Simulation summary

* Ir2As2TeSe (space group P21): vdW-DF2 unit cell volume 256.9 Å³, number of atoms in the cell 12
* PbMgSe2 (space group R3m): rev-vdW-DF2 unit cell volume (hexagonal axes) 349.6 Å³, number of atoms in the cell 12
* Mg3Ag5 (space group Cmmm): DFT-r2SCAN unit cell volume (16 atoms) 283.0 Å³, volume per atom 17.69 Å³
* scandium dioxide (ScO2) (space group P-1): MACE-MPA-0 (machine-learned potential) unit cell volume (Z = 3) 102.9 Å³